orthorhombic IrAsS in Pca2_1, #29 by DFT-r2SCAN -> S_vib at 50 K 3.6 J/(mol K), S_vib at 100 K 17.1 J/(mol K), S_vib at 200 K 48.3 J/(mol K), S_vib at 298 K 72.6 J/(mol K), S_vib at 600 K 121.5 J/(mol K), S_vib at 1000 K 159.0 J/(mol K)
rhombohedral MnIn2TiO6 in R3, #146 by r²SCAN+U -> S_vib at 50 K 11 J/(mol K), S_vib at 100 K 46 J/(mol K), S_vib at 200 K 127 J/(mol K), S_vib at 298 K 197 J/(mol K), S_vib at 600 K 350 J/(mol K), S_vib at 1000 K 472 J/(mol K)
rhombohedral Ca3FeRhO6 in R-3c, #167 by r²SCAN+U -> S_vib at 50 K 8 J/(mol K), S_vib at 100 K 45 J/(mol K), S_vib at 200 K 140 J/(mol K), S_vib at 298 K 220 J/(mol K), S_vib at 600 K 389 J/(mol K), S_vib at 1000 K 525 J/(mol K)
sulvanite-type Cu3NbTe4 by r²SCAN+rVV10 -> S_vib at 50 K 45.6 J/(mol K), S_vib at 100 K 122.4 J/(mol K), S_vib at 200 K 236.8 J/(mol K), S_vib at 298 K 311.2 J/(mol K), S_vib at 600 K 447.2 J/(mol K), S_vib at 1000 K 548.0 J/(mol K)
Zn2CrV3O8 in R-3 by r²SCAN+U -> S_vib at 50 K 8 J/(mol K), S_vib at 100 K 42 J/(mol K), S_vib at 200 K 137 J/(mol K), S_vib at 298 K 228 J/(mol K), S_vib at 600 K 435 J/(mol K), S_vib at 1000 K 605 J/(mol K)
orthorhombic Sr2ZnP2 in Ibam, #72 by r²SCAN+rVV10 -> S_vib at 50 K 18.5 J/(mol K), S_vib at 100 K 59.0 J/(mol K), S_vib at 200 K 126.0 J/(mol K), S_vib at 298 K 171.5 J/(mol K), S_vib at 600 K 256.0 J/(mol K), S_vib at 1000 K 319.5 J/(mol K)
SrLa2Te4 in I-42d by r²SCAN+rVV10 -> S_vib at 50 K 54.6 J/(mol K), S_vib at 100 K 140.7 J/(mol K), S_vib at 200 K 251.3 J/(mol K), S_vib at 298 K 318.5 J/(mol K), S_vib at 600 K 439.6 J/(mol K), S_vib at 1000 K 528.5 J/(mol K)
monoclinic Sn2O(C4O4)·H2O in C2/m, #12 by r²SCAN+rVV10 -> S_vib at 50 K 32 J/(mol K), S_vib at 100 K 87 J/(mol K), S_vib at 200 K 181 J/(mol K), S_vib at 298 K 253 J/(mol K), S_vib at 600 K 420 J/(mol K), S_vib at 1000 K 568 J/(mol K)
cubic Cs3(NH3)4F3 in I-43d, #220 by DFT-r2SCAN -> S_vib at 50 K 70 J/(mol K), S_vib at 100 K 172 J/(mol K), S_vib at 200 K 323 J/(mol K), S_vib at 298 K 436 J/(mol K), S_vib at 600 K 669 J/(mol K), S_vib at 1000 K 871 J/(mol K)
rhombohedral SrSnB2S6 in R-3, #148 by DFT-r2SCAN -> S_vib at 50 K 37 J/(mol K), S_vib at 100 K 99 J/(mol K), S_vib at 200 K 203 J/(mol K), S_vib at 298 K 279 J/(mol K), S_vib at 600 K 433 J/(mol K), S_vib at 1000 K 555 J/(mol K)
diamond cubic silicon (Si) by DFT-r2SCAN -> S_vib at 50 K 0.7 J/(mol K), S_vib at 100 K 3.7 J/(mol K), S_vib at 200 K 11.5 J/(mol K), S_vib at 298 K 18.6 J/(mol K), S_vib at 600 K 34.0 J/(mol K), S_vib at 1000 K 46.2 J/(mol K) [experiment: standard entropy = 18.83 J/(mol K) (298.15 K)]
L21 Co2TiGe by DFT-r2SCAN -> S_vib at 50 K 4.0 J/(mol K), S_vib at 100 K 24.8 J/(mol K), S_vib at 200 K 71.6 J/(mol K), S_vib at 298 K 106.4 J/(mol K), S_vib at 600 K 172.8 J/(mol K), S_vib at 1000 K 222.8 J/(mol K)
hexagonal Ni2Mo3O8 in P6_3mc, #186 by r²SCAN+U -> S_vib at 50 K 9 J/(mol K), S_vib at 100 K 40 J/(mol K), S_vib at 200 K 127 J/(mol K), S_vib at 298 K 212 J/(mol K), S_vib at 600 K 400 J/(mol K), S_vib at 1000 K 558 J/(mol K)
Y3Mg7Ru in P63/mmc by DFT-r2SCAN -> S_vib at 50 K 35 J/(mol K), S_vib at 100 K 125 J/(mol K), S_vib at 200 K 275 J/(mol K), S_vib at 298 K 376 J/(mol K), S_vib at 600 K 562 J/(mol K), S_vib at 1000 K 702 J/(mol K)
orthorhombic Cs2Te (cesium telluride) in Pnma, #62 by r²SCAN+rVV10 -> S_vib at 50 K 56.4 J/(mol K), S_vib at 100 K 102.0 J/(mol K), S_vib at 200 K 152.4 J/(mol K), S_vib at 298 K 181.8 J/(mol K), S_vib at 600 K 234.0 J/(mol K), S_vib at 1000 K 272.1 J/(mol K)
monoclinic Cu2HgGeSe2S2 in C2, #5 by DFT-r2SCAN -> S_vib at 50 K 49.6 J/(mol K), S_vib at 100 K 118.4 J/(mol K), S_vib at 200 K 224.8 J/(mol K), S_vib at 298 K 296.8 J/(mol K), S_vib at 600 K 431.2 J/(mol K), S_vib at 1000 K 532.0 J/(mol K)
cubic Tm4RhIn in F-43m, #216 by DFT-r2SCAN -> S_vib at 50 K 47.4 J/(mol K), S_vib at 100 K 121.8 J/(mol K), S_vib at 200 K 216.0 J/(mol K), S_vib at 298 K 274.2 J/(mol K), S_vib at 600 K 378.0 J/(mol K), S_vib at 1000 K 454.2 J/(mol K)
monoclinic MgAl2Cl8 (magnesium tetrachloroaluminate) in C2/c, #15 by r²SCAN+rVV10 -> S_vib at 50 K 50 J/(mol K), S_vib at 100 K 132 J/(mol K), S_vib at 200 K 261 J/(mol K), S_vib at 298 K 353 J/(mol K), S_vib at 600 K 532 J/(mol K), S_vib at 1000 K 670 J/(mol K)
HTB-iron(III) fluoride (FeF3) in Cmcm, #63 by r²SCAN+U -> S_vib at 50 K 6.4 J/(mol K), S_vib at 100 K 24.0 J/(mol K), S_vib at 200 K 61.6 J/(mol K), S_vib at 298 K 92.0 J/(mol K), S_vib at 600 K 154.8 J/(mol K), S_vib at 1000 K 204.4 J/(mol K) [experiment: FeF3 (R-3c): standard entropy = 98.4 J/(mol K) (298 K)]
monoclinic ScV2O6 in Cm, #8 by r²SCAN+U -> S_vib at 50 K 9.9 J/(mol K), S_vib at 100 K 39.6 J/(mol K), S_vib at 200 K 106.2 J/(mol K), S_vib at 298 K 164.7 J/(mol K), S_vib at 600 K 295.2 J/(mol K), S_vib at 1000 K 402.3 J/(mol K)
CoCr2Se4 in C2/m by DFT-r2SCAN -> S_vib at 50 K 19.6 J/(mol K), S_vib at 100 K 72.1 J/(mol K), S_vib at 200 K 164.5 J/(mol K), S_vib at 298 K 228.2 J/(mol K), S_vib at 600 K 345.8 J/(mol K), S_vib at 1000 K 434.0 J/(mol K)
Ba2MgO3 in C2/c by DFT-r2SCAN -> S_vib at 50 K 18.6 J/(mol K), S_vib at 100 K 54.6 J/(mol K), S_vib at 200 K 118.2 J/(mol K), S_vib at 298 K 166.2 J/(mol K), S_vib at 600 K 262.2 J/(mol K), S_vib at 1000 K 336.6 J/(mol K)
tetragonal Sr4Mn3O8Cl2 in I4/mmm, #139 by r²SCAN+U+rVV10 -> S_vib at 50 K 22 J/(mol K), S_vib at 100 K 97 J/(mol K), S_vib at 200 K 258 J/(mol K), S_vib at 298 K 389 J/(mol K), S_vib at 600 K 656 J/(mol K), S_vib at 1000 K 865 J/(mol K)
cubic Pr2Zr2O7 (praseodymium zirconate) in Fd-3m, #227 by DFT-r2SCAN -> S_vib at 50 K 21 J/(mol K), S_vib at 100 K 67 J/(mol K), S_vib at 200 K 164 J/(mol K), S_vib at 298 K 244 J/(mol K), S_vib at 600 K 414 J/(mol K), S_vib at 1000 K 549 J/(mol K)
ilmenite-type sodium manganese trichloride (NaMnCl3) by r²SCAN+U -> S_vib at 50 K 20.0 J/(mol K), S_vib at 100 K 63.0 J/(mol K), S_vib at 200 K 132.0 J/(mol K), S_vib at 298 K 178.0 J/(mol K), S_vib at 600 K 263.0 J/(mol K), S_vib at 1000 K 326.0 J/(mol K)
trigonal Ba3Cu2RuO9 in P-3m1, #164 by DFT-r2SCAN -> S_vib at 50 K 28 J/(mol K), S_vib at 100 K 104 J/(mol K), S_vib at 200 K 255 J/(mol K), S_vib at 298 K 375 J/(mol K), S_vib at 600 K 616 J/(mol K), S_vib at 1000 K 802 J/(mol K)
tetragonal RbNdTe4 in P4/nbm, #125 by r²SCAN+rVV10 -> S_vib at 50 K 58.8 J/(mol K), S_vib at 100 K 135.0 J/(mol K), S_vib at 200 K 229.8 J/(mol K), S_vib at 298 K 288.0 J/(mol K), S_vib at 600 K 391.8 J/(mol K), S_vib at 1000 K 468.0 J/(mol K)
hexagonal ordered Sr0.5Ca0.5As in P-62m, #189 by r²SCAN+rVV10 -> S_vib at 50 K 7.8 J/(mol K), S_vib at 100 K 26.2 J/(mol K), S_vib at 200 K 54.6 J/(mol K), S_vib at 298 K 73.4 J/(mol K), S_vib at 600 K 107.4 J/(mol K), S_vib at 1000 K 132.6 J/(mol K)
ζ′-Au5Sn by DFT-r2SCAN -> S_vib at 50 K 85.2 J/(mol K), S_vib at 100 K 169.8 J/(mol K), S_vib at 200 K 268.2 J/(mol K), S_vib at 298 K 326.4 J/(mol K), S_vib at 600 K 430.8 J/(mol K), S_vib at 1000 K 507.0 J/(mol K)
SrCa4(PO4)3F in P63 by DFT-r2SCAN -> S_vib at 50 K 23 J/(mol K), S_vib at 100 K 97 J/(mol K), S_vib at 200 K 258 J/(mol K), S_vib at 298 K 391 J/(mol K), S_vib at 600 K 685 J/(mol K), S_vib at 1000 K 932 J/(mol K)
PrNbO4 in C2/c by DFT-r2SCAN -> S_vib at 50 K 9.0 J/(mol K), S_vib at 100 K 33.6 J/(mol K), S_vib at 200 K 84.0 J/(mol K), S_vib at 298 K 125.4 J/(mol K), S_vib at 600 K 215.4 J/(mol K), S_vib at 1000 K 288.6 J/(mol K)
hexagonal Ba4Ta2O9 in P6_3/m, #176 by DFT-r2SCAN -> S_vib at 50 K 57 J/(mol K), S_vib at 100 K 150 J/(mol K), S_vib at 200 K 303 J/(mol K), S_vib at 298 K 418 J/(mol K), S_vib at 600 K 652 J/(mol K), S_vib at 1000 K 837 J/(mol K)